Crystal & Space group & Theory & Remark & Result \\
\hline
orthorhombic Fe-Co-Pt compound FeCo2Pt & Pmm2, no. 25 & DFT-PBEsol & - & unit cell volume 47.73 Å³; number of formula units Z 1 \\
Na2Li2AsBr & R3m & DFT-PBEsol & - & unit-cell volume (hexagonal axes, 18 atoms) 454.3 Å³ \\
tetragonal La-Zr-Ir compound LaZr2Ir2 & I4/mmm, no. 139 & PET-MAD-S 1.6 (machine-learned potential) & - & volume of the conventional unit cell 228.0 Å³; number of atoms in the cell 10 \\
triclinic Mg11Zn(NO3)2(OH)14F8 & P1, no. 1 & r2SCAN+rVV10 & - & volume of the unit cell 544.3 Å³; number of formula units Z 1 \\
tetragonal Ge5Si & I-4m2, no. 119 & PET-OMat-S (machine-learned potential) & - & unit cell volume (12 atoms) 278.9 Å³; volume per atom 23.24 Å³ \\
tetragonal BaMnAs (barium manganese arsenide) & P4/nmm, no. 129 & HSE06+D3(BJ) & doubtful: it relaxed to a cell whose proportions differ from the given one's by over 8% & unit cell volume (Z = 2) 170.8 Å³; volume per atom 28.47 Å³ \\
tetragonal In5N4As & I-4m2, no. 119 & HSE12s & - & volume of the unit cell (20 atoms) 348.1 Å³; volume per atom 17.41 Å³ \\
CsI2Cl & P63/mmc & HSE06+D3 & - & conventional cell volume 298.1 Å³; number of formula units Z 2 \\